At the rev-vdW-DF2 level, LaPdGeO (space group #129) shows a unit cell volume of 144.8 Å³, a number of formula units Z of 2 and a volume per atom of 18.10 Å³.
According to r2SCAN, Hf6PtAu (space group Pm-3) has a unit cell volume of 158.3 Å³ and a number of formula units Z of 1.
According to r2SCAN+rVV10, LiTl3Br6 (space group #164) has a unit cell volume of 306.5 Å³ and a number of atoms in the cell of 10.
At the rigid-ion Morse (force field) level, GeTi2O6 (space group #21) shows a unit cell volume (18 atoms) of 332.5 Å³.
At the PBEsol level, Ba2ZnCu (space group P4/mmm) shows a unit cell volume of 120.4 Å³, a number of formula units Z of 1 and a volume per atom of 30.10 Å³.
At the PBEsol level, NiAg2CuSn2 (space group Immm) shows a unit cell volume of 208.6 Å³, a number of atoms in the cell of 12 and a volume per atom of 17.39 Å³.
At the r2SCAN level, PbGaBr3 (space group #161) shows a unit cell volume (hexagonal axes, 30 atoms) of 1099 Å³.
According to CHGNet 0.3.0 (machine-learned potential), YbReMnSb2 (space group #156) (remark: doubtful: it relaxed to a cell whose proportions differ from the given one's by over 8%) has a unit cell volume (5 atoms) of 113.9 Å³ and a volume per atom of 22.78 Å³.
At the PET-OMat-S (machine-learned potential) level, In2Cu3 (space group #166) shows a unit cell volume (hexagonal axes) of 260.1 Å³, a number of atoms in the cell of 15 and a volume per atom of 17.34 Å³.
According to SCAN, zircon-type YbVO4 has a unit cell volume of 305.3 Å³ and a number of formula units Z of 4.
According to optB88-vdW, Ti2Co (space group #139) has a unit cell volume of 84.53 Å³, a number of formula units Z of 2 and a volume per atom of 14.09 Å³.
At the PBEsol level, ZnSnN2 (space group #160) shows a unit cell volume (hexagonal axes) of 162.3 Å³ and a number of atoms in the cell of 12.
According to r2SCAN, Zr2CuGa5 (space group #139) has a unit cell volume of 261.6 Å³, a number of formula units Z of 2 and a volume per atom of 16.35 Å³.
According to r2SCAN, BeSiB2 (space group I41/amd) has a unit cell volume of 147.2 Å³ and a number of formula units Z of 4.
According to PBE, ScPb2NbO6 (space group #25) has a unit cell volume (10 atoms) of 144.3 Å³ and a volume per atom of 14.43 Å³.
According to LDA, Cd4S2TeSe (space group #82) has a unit cell volume of 425.0 Å³ and a number of formula units Z of 2.